First-principles data

At the r2SCAN with HSE06 band edges level, a Si-on-B substitution (Si<sub>B</sub>) in beta-boron oxide (Δμ at the growth limit of lowest defect ΔH<sub>f</sub>) (remark: further charges may be stable) shows a formation energy with Fermi level at valence band top (charge +1) of -2.17 eV, a formation energy with Fermi level at valence band top (charge 0) of 4.91 eV and a formation energy with Fermi level at valence band top (charge -1) of 10.36 eV.

According to r2SCAN+rVV10 with HSE06 band edges, an Al-on-Mg substitution (Al<sub>Mg</sub>) in orthorhombic Rb<sub>2</sub>Mg<sub>5</sub>As<sub>4</sub> in No. 63 (Wyckoff site 8g, x = 0.14, y = 0.37, z = 0.25, growth conditions minimizing the defect's E<sub>form</sub>) (remark: further charges may be stable) has a formation energy with Fermi level at valence band top (charge +1) of -0.85 eV.

According to r2SCAN with HSE06 band edges, the Sn vacancy (V<sub>Sn</sub>) in orthorhombic calcium orthostannate in No. 74 (Δμ at the growth limit of lowest defect ΔH<sub>f</sub>) (remark: further charges may be stable) has a formation energy with Fermi level at valence band top (charge -4) of 14.45 eV.

At the r2SCAN with HSE06 band edges level, interstitial F in CaZnF4 in I41/a (in the growth that favours it most) (remark: further charges may be stable) shows a formation energy with Fermi level at valence band top (charge 0) of 0.70 eV and a formation energy with Fermi level at valence band top (charge -1) of 3.58 eV.

At the r2SCAN+rVV10 with HSE06 band edges level, a Mg-on-Li substitution (Mg<sub>Li</sub>) in tetragonal Rb<sub>5</sub>LiO<sub>2</sub>Te in No. 123 (Δμ at the growth limit of lowest defect ΔH<sub>f</sub>) shows a formation energy with Fermi level at valence band top (charge +1) of 0.20 eV, a formation energy with Fermi level at valence band top (charge 0) of 1.39 eV and a formation energy with Fermi level at valence band top (charge -1) of 4.16 eV.

At the r2SCAN with HSE06 band edges level, Ga on Cu's site in CuGaSeS in I212121 (in the growth that favours it most) shows a formation energy with Fermi level at valence band top (charge +2) of -0.38 eV and a formation energy with Fermi level at valence band top (charge 0) of 2.09 eV.

At the r2SCAN with HSE06 band edges level, a Ca-on-Na substitution (Ca<sub>Na</sub>) in antifluorite sodium sulfide in No. 225 (Δμ at the growth limit of lowest defect ΔH<sub>f</sub>) shows a formation energy with Fermi level at valence band top (charge +1) of -2.25 eV and a formation energy with Fermi level at valence band top (charge 0) of 1.17 eV.

According to r2SCAN with HSE06 band edges, Al on Mg's site in Ba2MgMoO6 in Fm-3m (in the growth that favours it most) (remark: further charges may be stable) has a formation energy with Fermi level at valence band top (charge +1) of -2.53 eV.

According to r2SCAN with HSE06 band edges, a Si-on-Al substitution (Si<sub>Al</sub>) in cubic aluminum nitride in No. 216 (Δμ at the growth limit of lowest defect ΔH<sub>f</sub>) has a formation energy with Fermi level at valence band top (charge +1) of -3.25 eV and a formation energy with Fermi level at valence band top (charge 0) of 1.22 eV.

According to r2SCAN with HSE06 band edges, the O vacancy (V<sub>O</sub>) in trigonal Mg<sub>4</sub>Sb<sub>2</sub>O<sub>9</sub> in No. 165 (6f site at (0.29, 0, 0.25), at the chemical potential limit giving the lowest defect formation energy) has a formation energy with Fermi level at valence band top (charge +2) of -2.84 eV, a formation energy with Fermi level at valence band top (charge +1) of -0.09 eV, a formation energy with Fermi level at valence band top (charge 0) of 3.01 eV, a formation energy with Fermi level at valence band top (charge -1) of 7.72 eV and a formation energy with Fermi level at valence band top (charge -2) of 12.99 eV.

According to r2SCAN+rVV10 with HSE06 band edges, an Al-on-Mo substitution (Al<sub>Mo</sub>) in 2H-molybdenum disulfide in No. 194 (Δμ at the growth limit of lowest defect ΔH<sub>f</sub>) (remark: further charges may be stable) has a formation energy with Fermi level at valence band top (charge +1) of 3.67 eV, a formation energy with Fermi level at valence band top (charge 0) of 3.32 eV and a formation energy with Fermi level at valence band top (charge -1) of 3.74 eV.

At the r2SCAN with HSE06 band edges level, a Cr-on-Al substitution (Cr<sub>Al</sub>) in hexagonal strontium aluminate in No. 173 (growth environment most conducive to this defect, lattice site 6c (0.02, 0.34, 0.31)) shows a formation energy with Fermi level at valence band top (charge +3) of -3.66 eV, a formation energy with Fermi level at valence band top (charge +2) of -3.28 eV, a formation energy with Fermi level at valence band top (charge +1) of -1.82 eV, a formation energy with Fermi level at valence band top (charge 0) of 1.72 eV, a formation energy with Fermi level at valence band top (charge -1) of 6.56 eV and a formation energy with Fermi level at valence band top (charge -2) of 12.10 eV.

At the r2SCAN with HSE06 band edges level, interstitial O in La3GaO6 in Cmc21 (in the growth that favours it most) (remark: further charges may be stable) shows a formation energy with Fermi level at valence band top (charge +2) of 0.31 eV, a formation energy with Fermi level at valence band top (charge +1) of 1.10 eV, a formation energy with Fermi level at valence band top (charge 0) of 2.04 eV, a formation energy with Fermi level at valence band top (charge -1) of 4.48 eV and a formation energy with Fermi level at valence band top (charge -2) of 6.77 eV.

According to r2SCAN with HSE06 band edges, an O-on-F substitution (O<sub>F</sub>) in rhombohedral iridium trifluoride in No. 167 (Δμ at the growth limit of lowest defect ΔH<sub>f</sub>) has a formation energy with Fermi level at valence band top (charge 0) of 0.18 eV and a formation energy with Fermi level at valence band top (charge -1) of 2.55 eV.

At the r2SCAN with HSE06 band edges level, a La-on-Ca substitution (La<sub>Ca</sub>) in triclinic Ca<sub>2</sub>TiSnSi<sub>2</sub>O<sub>10</sub> in No. 2 (Δμ at the growth limit of lowest defect ΔH<sub>f</sub>) (remark: further charges may be stable) shows a formation energy with Fermi level at valence band top (charge +1) of -3.15 eV.

At the r2SCAN with HSE06 band edges level, the Cl vacancy (V<sub>Cl</sub>) in monoclinic RbZn(HSeO<sub>3</sub>)<sub>2</sub>Cl in No. 13 (Δμ at the growth limit of lowest defect ΔH<sub>f</sub>) shows a formation energy with Fermi level at valence band top (charge +1) of -1.33 eV, a formation energy with Fermi level at valence band top (charge 0) of 2.85 eV and a formation energy with Fermi level at valence band top (charge -1) of 7.10 eV.